tetragonal Sc₂RuAu (space group P4/mmm) by r2SCAN => bandgap calculated with spin–orbit coupling (SOC) 0.00 eV
Nb2Mn3Pt (space group R-3m) by r2SCAN => bandgap calculated with spin–orbit coupling (SOC) 0.00 eV
NaHgSb (space group P63mc) by HSE06 => bandgap calculated with spin–orbit coupling (SOC) 0.00 eV
tetragonal Pt₅GaSb (space group P4/mmm) by HSE06 => bandgap calculated with spin–orbit coupling (SOC) 0.00 eV
rhombohedral Sc₄PdPtCu₂ (space group R3̄m) by r2SCAN => bandgap calculated with spin–orbit coupling (SOC) 0.00 eV
tetragonal Ti₂MoSn (space group P4/mmm) by r2SCAN => bandgap calculated with spin–orbit coupling (SOC) 0.00 eV
cubic Ba₂PdCmO₆ (space group Fm3̄m) by r2SCAN => bandgap calculated with spin–orbit coupling (SOC) 0.00 eV
monoclinic Cu₅Au₅Al₂ (space group C2/m) by r2SCAN => bandgap calculated with spin–orbit coupling (SOC) 0.00 eV